Formula; Space group; Case; Method; Frequency below which heat is carried in 100 nm grains (50%) [cm-1]; Frequency below which heat is carried in 100 nm grains (90%) [cm-1]
CoMn(PO4)2; P21/m; evaluated at temperature T = 300 K; r²SCAN+U; 85; 205
Sr2SeS; R-3m; evaluated at temperature T = 600 K; r²SCAN+rVV10; 74; 124
BaB2Se6; Cmce; evaluated at temperature T = 300 K; DFT (r2SCAN); 45; 168
Ba4Mn3TiO12; R-3m; evaluated at temperature T = 300 K; r²SCAN+U; 73; 315
LaAuO3; P21/m; evaluated at temperature T = 300 K; DFT (r2SCAN); 71; 178
wurtzite MgO; -; evaluated at temperature T = 300 K; DFT (r2SCAN); 210; 373
SiAsSe; Pnna; evaluated at temperature T = 300 K; r²SCAN+rVV10; 53; 135
EuZnAsF; P4/nmm; evaluated at temperature T = 300 K; DFT (r2SCAN); 62; 228
LaCrSeO6; P-31c; at 300 K; r²SCAN+U; 90; 345
TlScS2; P63/mmc; at 300 K; DFT (r2SCAN); 133; 276
CsICl2; R-3m; evaluated at temperature T = 300 K; r²SCAN+rVV10; 39; 243
Gd2Si2O7; P-1; at 300 K; DFT (r2SCAN); 70; 248